First-principles data

Ba2GaTe5Y in Cmc2_1, #36
functional: r²SCAN+rVV10
ΔE_hull: 0.0 meV per atom
cohesive energy E_c: 4.26 eV atom⁻¹
D_calc: 5.58 g cm⁻³
formation enthalpy with spin-orbit coupling: -1.544 eV atom⁻¹